Simulation summary

crystal, symmetry, functional, remark, ω_max(Γ) [cm^-1]
CdSn2F6·6H2O, No. 2, r2SCAN+rVV10, without LO-TO splitting, 3479